First-principles data

Formula	Theory	Lattice constant a [Å]	Lattice constant c [Å]	measured
rutile-type osmium dioxide	RPBE	4.543	3.217	a = 4.51, c = 3.19 Å (tetragonal)